Simulation summary

Crystal	Symmetry	System	Theory	Remark	Result	experimental value
Tl3Ca2PaS6	C2/m	-	r2SCAN+rVV10	-	electron effective mass 29.00 m0	-
monoclinic Cd5SrSe6	C2/m, no. 12	-	DFT (r2SCAN)	-	theoretical density 6.411 g/cm^3; ⟨dNN⟩ 2.791 Å; lattice parameter a 7.083 Å; unit-cell parameter b 12.29 Å; cell parameter along the c axis 7.079 Å; β (conventional cell) 109.2 °	-
Ir3PtGe4	P4/mmm	-	MS1	-	mean density of states in a window of roughly ±0.2 eV centred on EF 0.643 states/eV per atom	-
trigonal CuPd3Sr2Si2	P3m1, no. 156	-	DFT (r2SCAN)	-	CIE 1976 lightness 78; CIE 1976 a* coordinate 11; yellowness (b*) 12; C* 17	-
trigonal GeSi	P-3m1, no. 164	300 K	DFT (r2SCAN)	-	κ_lat 66 W/m-K; lattice thermal conductivity without isotope scattering 75 W/m-K; lattice thermal conductivity at a crystallite size of 100 nm 22 W/m-K; lattice component of thermal diffusivity 39 mm²/s; CV per unit volume 1.67 MJ/(m³ K); Cv-weighted anharmonic phonon linewidth as % of frequency 0.32	-
monoclinic AlGa2ScO6	C2/c, no. 15	-	DFT (r2SCAN)	-	⟨q_Bader⟩(Sc) 2.10 e; ⟨q_Bader⟩(Ga) 1.94 e; ⟨q_Bader⟩(Al) 2.60 e; ⟨q_Bader⟩(O) -1.43 e	-
rhombohedral ZnRh4Ti3	R-3m, no. 166	-	DFT (r2SCAN)	-	plasma frequency ωp 3.46 eV; vF,rms 2.38 ×10⁵ m/s; electrical resistivity times electron MFP 10.7 ×10⁻¹⁶ Ω m²; minimum plasma frequency 3.27 eV; largest principal value of ωp 3.55 eV; product of resistivity and electron mean free path along the most favourable axis 10.4 ×10⁻¹⁶ Ω m²	-
triclinic C8H18Cl2N6O4Pt	P-1, no. 2	-	hybrid DFT (HSE06)	-	calculated energy band gap 4.56 eV	-
P2O5	C2/c	temperature: 300, grain: 20	DFT (r2SCAN)	-	lattice contribution to the c-axis thermal conductivity at 300 K from Boltzmann transport theory at the r2SCAN level 24.69 W/m-K	-
hexagonal GaPtTh	P-62m, no. 189	-	PBEsol + SOC	-	median phonon energy weighted by contribution to the resistivity at 77 K 10 meV	-
tetragonal HfRb2I2Cl4	I4/mmm, no. 139	-	hybrid DFT (HSE06)	-	calculated energy band gap 4.07 eV	-
rhombohedral Li7N2H	R-3m, no. 166	-	DFT (r2SCAN)	-	⟨q_Bader⟩(Li) 0.85 e; ⟨q_Bader⟩(N) -2.51 e; ⟨q_Bader⟩(H) -0.93 e	-
cubic TiPd3Se4	P-43m, no. 215	-	r2SCAN+rVV10	-	Ti–Se nearest-neighbor distance 2.46 Å; Pd–Se nearest-neighbor distance 2.48 Å	-
trigonal Cu7Pt5Co15Ge	P-3m1, no. 164	-	DFT (r2SCAN)	-	modulus of rigidity (G) 76 GPa; Young's modulus E 201 GPa	-
Nb0.75Ta0.25FeP	Pnma	random alloy	DFT (r2SCAN)	-	mixing energy -0.5 meV per atom; interaction parameter Ω -0.009 eV per shared site; theoretical density 8.91 g/cm^3; unit-cell volume increase over the Vegard value 0.0 %	-
hexagonal Rh6ZrGe4	P-6m2, no. 187	tin atom occupying a germanium lattice site (6-fold site), 25% Sn doping	r2SCAN-L	-	mean density of states in a window of roughly ±0.4 eV centred on EF 0.483 states/eV per atom	-
monoclinic RuEuSi2	P2_1/m, no. 11	-	DFT (r2SCAN)	-	energy liberated by reaction with solid Al 0.49 eV per Al atom; first-stage gravimetric Al uptake capacity 17.5 %	-
Ta2Cr3Mn	R-3m	on the lattice of Ta2V3Mn	HSEsol	-	calculated energy band gap 0.00 eV	-
rhombohedral Ag2Cu7Ca3	R-3m, no. 166	-	DFT (r2SCAN)	-	real permittivity ε′ at 633 nm -10; imaginary part of the dielectric constant at a wavelength of 633 nm 6.3	-
MnSeTe	-	nanosheet, two monolayers in the same orientation, selenium above manganese	rVV10	-	mean density of states in a window of roughly ±0.2 eV centred on EF 0.565 states/eV per atom; spin polarization P close to the Fermi level 14.01 %; highest spin moment of any atom 3.020 μB; bilayer E_bind per unit area 0.413 J/m2	-
tetragonal GaIn4IrLa	P4/mmm, no. 123	-	DFT (r2SCAN)	-	modulus of rigidity (G) 44.2 GPa; Young's modulus E 111 GPa; Poisson's ratio 0.26; theoretical density 8.70 g/cm^3; modulus of hydrostatic compression 77.3 GPa; Ranganathan–Ostoja-Starzewski anisotropy index 0.11	-
orthorhombic Ba6TeSe4	Cmcm, no. 63	300 K	r2SCAN+rVV10	metallic, and in good metals electrons carry most of the heat; the lattice part leaves out scattering by electrons, so may be too high	κ_lat 1.6 W/m-K; lattice thermal conductivity without isotope scattering 1.6 W/m-K; lattice thermal conductivity at a crystallite size of 100 nm 1.2 W/m-K; lattice component of thermal diffusivity 1.5 mm²/s; CV per unit volume 1.05 MJ/(m³ K); Cv-weighted anharmonic phonon linewidth as % of frequency 1.4	-
hcp lutecium	-	biaxial ε∥ = +1%, (11-20) plane	DFT (PBEsol)	-	lowest q = 0 optical phonon frequency ν_opt (minus sign if imaginary) 70.59 cm^-1; λe-ph 0.566; electronic mean free path ℓ at 300 K 2.666 nm	unstrained Lu (P63/mmc): electron–phonon coupling constant 0.31
triclinic C20H10La2O18	P-1, no. 2	-	r2SCAN+rVV10	-	stiffness matrix element C24 -19.9 GPa; stiffness matrix element C25 5.5 GPa; stiffness matrix element C26 -10.6 GPa; stiffness matrix element C34 -4.5 GPa; stiffness matrix element C35 -0.9 GPa; stiffness matrix element C36 -5.2 GPa	-